Ca₃MgO₄ (Pmmm), conduction-band electrons by r2SCAN + spin-orbit coupling => thermoelectric power (TEP) at 900 K with doping of 1e+18 per cubic centimetre -652 μV K⁻¹, thermoelectric power (TEP) at 900 K with doping of 1e+19 per cubic centimetre -455 μV K⁻¹, thermoelectric power (TEP) at 900 K with doping of 1e+20 per cubic centimetre -266 μV K⁻¹, thermoelectric power (TEP) at 900 K with doping of 1e+21 per cubic centimetre -117 μV K⁻¹
orthorhombic Bi₂Se₃ (Pnma), Bi-on-Se antisite, 4c position, (x, y, z) = (0.22, 0.25, 0.3) by hybrid DFT (HSE06) => trap level Et − Ev (+/3+) 0.74 eV, trap depth Ec − Et (+/3+) 0.78 eV, trap level Et − Ev (-/+) 0.96 eV, trap depth Ec − Et (-/+) 0.57 eV
CeGdO₂Br₂ (P4mm) by hybrid DFT (HSE06) => theoretical energy gap 3.38 eV
C₂₂H₂₀N₂O₃ (P1) by r2SCAN+rVV10 => single-crystal elastic constant C24 -2.5 GPa, single-crystal elastic constant C25 1.3 GPa, single-crystal elastic constant C26 1.3 GPa, single-crystal elastic constant C34 2.1 GPa, single-crystal elastic constant C35 -1.3 GPa, single-crystal elastic constant C36 1.9 GPa
Cu2BeGeTe4 (I-4), at 300 K by r2SCAN+rVV10 => lattice thermal conductivity (κl) along [100] 13 W/m-K, lattice contribution to the b-axis thermal conductivity 13 W/m-K, c-axis lattice thermal conductivity 12 W/m-K
Ba3P2Se8 (P21/c) by r2SCAN+rVV10 => electron mass parallel to the c-axis 0.50 mₑ, effective mass of electrons along the crystallographic b axis 0.80 mₑ, electron effective mass along a 2.0 mₑ
GaAl (C2/m) by DFT (r2SCAN) => K0 74 GPa
Cs2Li3GaO4 (Ibam), (010) surface, ending in Li over Cs by DFT (r2SCAN) => direction-averaged surface stress (tensile positive) 0.4 N/m
ScIrZn₂ (Pmmn) by DFT (r2SCAN) => average partial charge on scandium by Bader partitioning 1.58 e, average partial charge on iridium by Bader partitioning -1.57 e, average partial charge on zinc by Bader partitioning 0.00 e
K₂CdBr₃Cl (Immm) by hybrid DFT (HSE06) => theoretical minimum direct energy gap 4.08 eV, theoretical band gap with SOC 3.77 eV
Ca5Cu2Sn (I4/mcm) by DFT (r2SCAN) => CIELAB lightness 80, CIELAB red-green coordinate a* 1, CIE 1976 b* coordinate 9, chroma in the CIE L*a*b* colour space 9
Ca4CuAg (C2/c) by DFT (r2SCAN) => dNN(Ca–Cu) 2.98 Å, dNN(Ca–Ag) 3.10 Å
Bi₈Se₃ (C2/m), substitutional S impurity at the Se site (6-fold site), sublattice concentration 1/9 by HSE06+D3(BJ) => theoretical width of the largest electronic gap close to EF 0.219 eV, theoretical HOMO-LUMO gap 0.219 eV
γ-Au₅Zn₈ (I4̄3m) by DFT (r2SCAN) => single-crystal elastic constant C11 186 GPa, single-crystal elastic constant C12 95.7 GPa, single-crystal elastic constant C44 48.0 GPa
P4/nmm BaHfN2(001) on F-43m InSb(100) by r2SCAN+rVV10 with HSE06 band edges => valence band offset ΔEv (positive if lower in InSb) -0.85 eV, conduction band offset ΔEc (positive if lower in InSb) 1.20 eV
Li₃Sr₃Zn (Imm2) by DFT (r2SCAN) => magnetic moment per atom 0.00 Bohr magnetons per atom
Hg₅TeSe₄ (P3m1), (101̄1)-oriented surface, terminated by Hg over Se, Hg, Hg and Se and, on the other side, terminated by Se over Hg and Se by r2SCAN+rVV10 => mean E_surf 0.38 J m-2, half the trace of the mean surface stress tensor (tensile positive) 0.4 N/m
Ta₃Si₂ (P4/mbm), neutral H interstitial defect, 30-atom supercell by vdW-DF3-opt2 => D(E) averaged from about 0.4 eV below to about 0.4 eV above EF 0.526 states/eV per atom
pyrochlore La2Hf2O7 (Fd-3m), neutral O vacancy, site 48f at 0.42 0.12 0.12, O-rich by DFT (r2SCAN) => E_f (unrelaxed) 7.03 eV, variation of the total magnetic moment 0.0 μB
LuCuS₂ (P3m1) by DFT (r2SCAN) => heat capacity per unit mass at constant volume and 298 K 0.304 J g⁻¹ K⁻¹
Y2Pd3Al9 (C2/c) by DFT (r2SCAN) => average Bader volume of Y 16.0 Å^3, average Bader volume of Pd 31.1 Å^3, average Bader volume of Al 12.5 Å^3
SrPdBi₂ (P4/nmm) by r2SCAN+rVV10 => wavelength of the reflectance dip 450 nm, R_min at the reflectivity dip 25 %
MgZrNiRh (F4̄3m) by DFT (r2SCAN) => unscreened intraband plasma energy 5.16 eV, lowest plasmon excitation energy 13.86 eV, percentage of solar radiation absorbed by an opaque slab 43 %, light transmittance τv of a 10 nm layer 32 %, mean imaginary part of the interband dielectric function from 800 to 2500 nm 25
PdCuSn4 (I4/mcm) by DFT (r2SCAN) => unscreened intraband plasma energy 5.44 eV, lowest bare plasma energy over all polarisations 4.86 eV, lowest plasmon excitation energy 13.57 eV, localised surface plasmon Q factor (−ε1/ε2) for 633 nm light 0.66, percentage of solar radiation absorbed by an opaque slab 25 %, light transmittance τv of a 10 nm layer 14 %